{"formula": "Ag₂MgSiSe₃S", "sg": "#8", "case": "electrons in the conduction band", "xc": "HSE06 with spin–orbit coupling", "maximum power factor divided by relaxation time at 300 K [×10¹⁰ W/(m K² s)]": 1.8, "maximum power factor divided by relaxation time at 600 K [×10¹⁰ W/(m K² s)]": 4.9, "maximum power factor divided by relaxation time at 900 K [×10¹⁰ W/(m K² s)]": 8.7}
{"formula": "LiLaGe₂", "sg": "#62", "case": "p-type conduction", "xc": "HSE06 with spin–orbit coupling", "maximum power factor divided by relaxation time at 300 K [×10¹⁰ W/(m K² s)]": 0.47, "maximum power factor divided by relaxation time at 600 K [×10¹⁰ W/(m K² s)]": 0.51, "maximum power factor divided by relaxation time at 900 K [×10¹⁰ W/(m K² s)]": 0.069}
{"formula": "Ag₂CdGeTeSe₃", "sg": "#8", "case": "p-type conduction", "xc": "HSE06 with spin–orbit coupling", "peak τ-scaled power factor σS²/τ at 300 K under the constraint abs(S) ≥ 100 μV K⁻¹ [×10¹⁰ W/(m K² s)]": 7.5}
{"formula": "GaSnO(BO₃)", "sg": "#62", "case": "p-type conduction", "xc": "HSE06 with spin–orbit coupling", "maximum power factor divided by relaxation time at 300 K [×10¹⁰ W/(m K² s)]": 6.5, "maximum power factor divided by relaxation time at 600 K [×10¹⁰ W/(m K² s)]": 17, "maximum power factor divided by relaxation time at 900 K [×10¹⁰ W/(m K² s)]": 27}
{"formula": "Y₄Ti₃O₁₂", "sg": "#2", "case": "p-type conduction", "xc": "r2SCAN with spin–orbit coupling", "maximum power factor divided by relaxation time at 300 K [×10¹⁰ W/(m K² s)]": 5.6, "maximum power factor divided by relaxation time at 600 K [×10¹⁰ W/(m K² s)]": 7.2, "maximum power factor divided by relaxation time at 900 K [×10¹⁰ W/(m K² s)]": 7.0}
{"formula": "Ge5Te4Se", "sg": "C2/m", "case": "electrons", "xc": "r2SCAN with spin–orbit coupling", "remark": "The undoped crystal's own electrons and holes change the coefficient by 10 μV/K or more up to 10¹⁸ per cm³ at 300 K, up to 10¹⁹ at 600 K and up to 10²⁰ at 900 K, and the second set's often at heavier doping and lower temperature too. Those values, of which some even have their sign reversed, hang on the gap, and on giving electrons and holes the same relaxation time. r2SCAN usually makes a gap too narrow. HSE06 gives these bands a gap of 0.28 eV", "maximum power factor divided by relaxation time at 300 K [×10¹⁰ W/(m K² s)]": 39, "maximum power factor divided by relaxation time at 600 K [×10¹⁰ W/(m K² s)]": 130, "maximum power factor divided by relaxation time at 900 K [×10¹⁰ W/(m K² s)]": 220}
{"formula": "AgP₁₅", "sg": "#2", "case": "electrons in the conduction band", "xc": "HSE06 with spin–orbit coupling", "maximum power factor divided by relaxation time at 300 K [×10¹⁰ W/(m K² s)]": 9.0, "maximum power factor divided by relaxation time at 600 K [×10¹⁰ W/(m K² s)]": 20, "maximum power factor divided by relaxation time at 900 K [×10¹⁰ W/(m K² s)]": 28}
{"formula": "Ba2MgBi2", "sg": "Cmc21", "case": "electrons", "xc": "HSE06 with spin–orbit coupling", "maximum power factor divided by relaxation time at 300 K [×10¹⁰ W/(m K² s)]": 3.4, "maximum power factor divided by relaxation time at 600 K [×10¹⁰ W/(m K² s)]": 9.2}